Simulation summary

Task: estimate the r2SCAN+U shifted to the HSE06 gap result for CrTiF6 (space group C2/m).
Answer: refractive index at long wavelengths 1.61, electronic permittivity 2.58, refractive index at 589 nm 1.68, birefringence at long wavelengths 0.066, birefringence at 589 nm 0.113 and onset of direct absorption at 1 per μm 2.68 eV